{"formula": "C16H18O8Zn", "sg": "C2", "xc": "r2SCAN+rVV10", "minimum hydrogen–oxygen bond distance d_min [Å]": 0.98, "minimum hydrogen–carbon bond distance d_min [Å]": 1.08, "minimum carbon–oxygen bond distance d_min [Å]": 1.26, "minimum zinc–oxygen bond distance d_min [Å]": 1.99}
{"formula": "Dy₃Au₃Sb₄", "sg": "I4̄3d, cubic", "xc": "DFT-r2SCAN", "bulk modulus K [GPa]": 89}